We ran PET-OMAD-S (machine-learned potential) on HfZr2TaSi4 (space group Pmmm) and found that its unit cell volume is 135.0 Å³, its number of atoms in the cell is 8 and its volume per atom is 16.87 Å³.
When SnInAu2Sb2 (space group #160) is calculated with OFR2 (remark: doubtful: it relaxed to a cell whose proportions differ from the given one's by over 8%), the unit cell volume (hexagonal axes) is 454.7 Å³, the number of atoms in the cell is 18 and the volume per atom is 25.26 Å³.
When Sn2GeSiO8 (space group #12) is calculated with r²SCAN+rVV10, the unit cell volume (24 atoms) is 244.5 Å³.
When ZnAg2SiS3Se (space group #8) is calculated with DFT (LDA), the unit-cell volume is 325.0 Å³ and the number of formula units Z is 2.
When Hf4Cu4Ge2Si2BiSb3 (space group #42) is calculated with PET-OMat-S (machine-learned potential), the unit cell volume (64 atoms) is 1198 Å³.
When VMo2C2 (space group R-3m) is calculated with DFT-PBEsol, the unit cell volume (hexagonal axes, Z = 3) is 162.3 Å³ and the volume per atom is 10.82 Å³.
When VRu2Si (space group #225) is calculated with vdW-DF2, the unit cell volume (16 atoms) is 222.4 Å³ and the volume per atom is 13.90 Å³.
When LaPt3Zn2 (space group P6/mmm) is calculated with DFT-r2SCAN, the cell volume (6 atoms) is 107.8 Å³.